Al6NiCo3Ti2 in I4mm, tetragonal; OFR2; cell volume (Z = 2) 307.0 Å³
Al3PAs2 in Cm, monoclinic; PBEsol; unit cell volume 530.7 Å³; number of formula units Z 4
Cd2Ta5C3 in R-3m, rhombohedral; r2SCAN; cell volume (hexagonal axes, 30 atoms) 440.9 Å³
AlGeO3 in P-31m, trigonal; r²SCAN+D3(BJ)-ATM; volume of the unit cell (10 atoms) 115.7 Å³